PrY3Zn2 (space group No. 123); r2SCAN; share of sunlight that a flat surface absorbs: 42 %; transmittance of daylight through a film 10 nm thick: 27 %; plasmonic quality −ε1/ε2 at 633 nm: 0.10; reflectance at 633 nm: 53 %; mean ε2 of the transitions between bands from 800 to 2500 nm: 33.8; mean absorption of a small sphere in water from 700 to 1350 nm: 6.2 μm² per μm³